Computed values

Calculations on Cs2CaGeO4 (101) in No. 82 with r2SCAN yield a surface energy of 0.58 J/m2.
Calculations on P41212 TeO2(101) on P63/mmc Co(10-11) with r2SCAN+rVV10 (remark: this method missed its lab check) yield a static permittivity of the film's bulk crystal along the normal of 21.9 and an electronic permittivity of the film's bulk crystal along the normal of 5.22.
Calculations on RuIrSi2 in No. 8 with r2SCAN yield a bulk modulus of 264 GPa.
With r2SCAN, we obtain for MgGa2 in No. 191 a plasma frequency of 9.71 eV, a rms Fermi velocity of 14.8 ×10⁵ m/s, a resistivity times mean free path of 7.98 ×10⁻¹⁶ Ω m², a lowest plasma frequency of 9.59 eV, a highest plasma frequency of 9.94 eV and a resistivity times mean free path along best axis of 7.63 ×10⁻¹⁶ Ω m².
With r2SCAN, we obtain for TiAg2 (10-11) in No. 191 (4.5 Å film) a surface energy of 1.26 J/m2.
Calculations on Au2Zn8Sn in C2/m with r2SCAN yield a states at the Fermi level of 0.33 per eV per atom.
Calculations on conduction electrons in Ca3SnF2 in No. 63 with r2SCAN + SOC (remark: The undoped crystal's own electrons and holes change the coefficient by 10 μV/K or more up to 10¹⁸ per cm³ at 900 K, and the second set's often at heavier doping and lower temperature too. Those values hang on the gap, and on giving electrons and holes the same relaxation time. r2SCAN usually makes a gap too narrow. HSE06 gives these bands a gap of 1.39 eV) yield a highest power factor over relaxation time (300 K) of 18 ×10¹⁰ W/(m K² s), a highest power factor over relaxation time (600 K) of 45 ×10¹⁰ W/(m K² s) and a highest power factor over relaxation time (900 K) of 62 ×10¹⁰ W/(m K² s).
Calculations on Zn7P10 in No. 43 with r2SCAN (remark: signs depend on the cell's orientation) yield an electrons' part of the Pockels coefficient (r13) of -0.12 pm/V, an electrons' part of the Pockels coefficient (r51) of -0.12 pm/V, an electrons' part of the Pockels coefficient (r23) of 0.11 pm/V, an electrons' part of the Pockels coefficient (r33) of -0.25 pm/V and an electrons' part of the Pockels coefficient (r42) of 0.11 pm/V.